Calculated properties

PBEsol gives ZrHfSr₂O₆ (space group P4/mcc) a volume of the unit cell of 271.8 Å³ and a number of formula units Z of 2.
r²SCAN+SOC predicts that InLaS₃ (space group Pnma) has a unit-cell volume (Z = 4) of 472.1 Å³ and a volume per atom of 23.60 Å³.
PBEsol gives Ga₃AgSc₂ (space group Pmm2) a conventional cell volume of 105.3 Å³, a number of formula units Z of 1 and a volume per atom of 17.54 Å³.
r²SCAN+rVV10 gives PbGaSb (space group I4mm) a unit-cell volume of 156.2 Å³ and a number of formula units Z of 2.
r2SCAN gives NiCo₃Mo₂Nb₂Si₄ (space group P1) a volume of the conventional unit cell of 149.5 Å³ and a number of formula units Z of 1.
AM05 gives ZnSrOTe (space group P6₃mc) a unit-cell volume (Z = 2) of 185.9 Å³ and a volume per atom of 23.23 Å³.
r2SCAN predicts that L12 InPt₃ (space group Pm-3m) has a conventional cell volume of 64.91 Å³, a number of atoms in the cell of 4 and a volume per atom of 16.23 Å³.
r2SCAN gives CuV₇ (space group I4/mmm) a unit cell volume of 208.7 Å³ and a number of atoms in the cell of 16.
PET-OMat-S (machine-learned potential) predicts that CuPt₂ (space group I4/mmm) has a unit cell volume (Z = 2) of 86.35 Å³.
r2SCAN gives NaLuAs2O7 (space group C2) a unit cell volume (22 atoms) of 307.2 Å³.
r²SCAN+rVV10 predicts that PdP₆H₁₂O₄ (space group C2/m) has a volume of the unit cell (46 atoms) of 591.9 Å³.
r2SCAN predicts that Cu3AsS3Se (space group Ama2) has a volume of the unit cell (Z = 4) of 604.8 Å³ and a volume per atom of 18.90 Å³.